| crystal | space group | system | functional | remark | result | expt. |
|---|---|---|---|---|---|---|
| ScAlN2 | P-4m2 | -1.6% biaxial strain in the (001) plane | PBEsol | - | average volume per atom 12.1 A^3/atom | - |
| YRuGa | Pnma, #62 | - | r²SCAN | - | mass per unit volume 7.58 g/cm^3; energy relative to competing phases -28 meV/atom; E_coh 5.03 eV/atom; D(EF) 0.71 per eV per atom | - |
| Y₃AsS₂ | R3̄m, #166 | - | r2SCAN, for the best-conducting or the mean polarisation | above a zero of ε1 at 2.01 eV that is too damped to count | energy of the first plasmon for the polarisation of highest conductivity or averaged over polarisations 16.93 eV | - |
| Na₂AgBiBr₆ | R3, #146 | - | r2SCAN+rVV10 | - | average volume per atom 29.8 A^3/atom | - |
| Si₄ONH₁₃ | P1, #1 | - | r2SCAN+D4 | - | mass per unit volume 1.18 g/cm^3 | - |
| NbRuSi | F-43m | - | r²SCAN | - | lowest zone-center optical phonon frequency (negative if imaginary) 188.8 cm^-1 | - |
| ZrOs₂ | P6₃/mmc, #194 | - | PBEsol | - | unit cell dimension a 5.177 angstrom; cell length c 8.521 angstrom; mass per unit volume 15.84 g/cm^3; mean distance to the closest neighbouring atom 2.696 angstrom | a = 5.219, c = 8.538 Å (C14) |
| antifluorite rubidium sulfide | Fm3̄m, #225 | +0.8% equibiaxial strain in (001) | MS2 | - | electron band mass 0.37 m0 | - |
| TiVO4 | Cmmm | - | r2SCAN+U | - | average volume per atom 10.1 A^3/atom | - |
| MnOF | Pmn21 | - | r2SCAN+rVV10 | - | average volume per atom 10.8 A^3/atom | - |
| ErAcAl₄ | P6/mmm, #191 | - | r²SCAN | - | enthalpy of formation -0.48 eV/atom | - |
| SeOF2 | Ama2 | - | diffusion Monte Carlo on cohesion (with LDA's fixed nodes) | - | diffusion Monte Carlo cohesive energy 3.13 eV/atom | - |
| FePd3H | Pm-3m | - | r²SCAN | - | magnetization M 0.00 μB/atom | - |
| V₂ReO₆Cl₂ | P3̄m1, #164 | - | r2SCAN+rVV10 | - | enthalpy of formation -2.06 eV/atom | - |
| CuFeO(OH)₂F | P2₁, #4 | - | r2SCAN+rVV10 | - | maximum on-site magnetic moment 3.69 Bohr magnetons; magnetization 0.00 T; energy advantage of parallel spin alignment over the best alternative arrangement -40.3 meV per magnetic atom | - |
| TiN/2.1-nm HfO₂/0.5-nm SiO₂ with 1 cap-plane Y, 1 oxygen-plane N and 4 contact-plane Hf atoms | - | - | PBE | - | work of separation 5.53 J/m2 | - |
| groutite (manganese oxyhydroxide) | - | double counting: following, kelvin: 600 | PBEsol+DMFT at 600 K | - | DMFT magnetic-ion character of the band-edge states (lesser of the two edge values, 0 if there is no gap or a broad band defines it) 65 % | - |
| SrPtSb | I4₁md, #109 | - | r²SCAN | - | r2SCAN electron-phonon resistivity at room temperature in the lowest-resistivity direction 36.98 μΩ·cm; ρ_max/ρ_min over crystal directions in r2SCAN 1.06; Ziman resistivity ρe-ph at T = 77 K (r²SCAN) 8.31 μΩ·cm; temperature coefficient of resistivity (TCR) due to electron-phonon scattering at room temperature, calculated with r2SCAN 0.34 % per K; r2SCAN Drude scattering time τ at room temperature 9.4 fs; plasma energy ħω_p (r2SCAN) 3.67 eV | - |
| Ti₂AgZn | I4/mmm, #139 | - | r²SCAN | - | maximum on-site magnetic moment 0.82 Bohr magnetons; magnetization 0.00 T; abs(P(EF)) 0.0 %; energy advantage of parallel spin alignment over the best alternative arrangement -4 meV per magnetic atom | - |
| SrNi₂AcO₆ | Fm3̄m, #225 | - | r²SCAN | - | enthalpy of formation -2.14 eV/atom | - |
| CaYPo₂ | R3̄m, #166 | - | PBEsol | - | magnetization M 0.00 μB/atom | - |
| Na₂Au | I4/mcm, #140 | - | r²SCAN | - | plasma energy ħω_p (r2SCAN) 5.90 eV; Ziman resistivity ρe-ph at T = 77 K (r²SCAN) 0.98 μΩ·cm; temperature coefficient of resistivity (TCR) due to electron-phonon scattering at room temperature, calculated with r2SCAN 0.345 % per K; r2SCAN Drude scattering time τ at room temperature 30.1 fs; ρ_max/ρ_min over crystal directions in r2SCAN 5.31; r2SCAN electron-phonon resistivity at room temperature in the lowest-resistivity direction 2.14 μΩ·cm | - |
| Mn2I3Cl | C2 | - | r2SCAN+U | - | enthalpy of formation -1.00 eV/atom | - |
| La₂Mn₂O₃Se₂ | I4/mmm, #139 | - | r²SCAN | - | magnetization M 0.00 μB/atom | - |
| Ti₂CN | P6̄m2, #187 | - | optB88-vdW | - | enthalpy of formation -1.32 eV/atom | - |
| HCl | P63/mcm | - | r2SCAN+rVV10 | - | magnetization M 0.00 μB/atom | - |
| ordered AlAs₀.₅Sb₀.₅ | P4̄m2, #115 | - | PBEsol | - | enthalpy of formation -0.24 eV/atom | - |
| Cs3Sb7 | P63 | - | r²SCAN | - | mass per unit volume 3.99 g/cm^3; energy relative to competing phases 13 meV/atom; E_coh 2.39 eV/atom | - |
| C₂As₂Te | P3̄m1, #164 | Se_Te, 1 of 7 replaced | PET-OMat-S (machine-learned potential) | doubtful: it includes the strain energy of another functional's geometry | substitution energy E_sub -0.07 eV | - |
| MoSi3C4 | P3m1 | - | PBE | - | enthalpy of formation 0.02 eV/atom | - |
| Pd₆TlTe₂ | I4mm, #107 | - | r2SCAN+rVV10 | - | magnetization M 0.00 μB/atom | - |
| ordered InSe₀.₅S₀.₅(100) | Pmn2₁, #31 | 4.1 Å slab | PBE | - | γ_surf 0.18 J/m2 | - |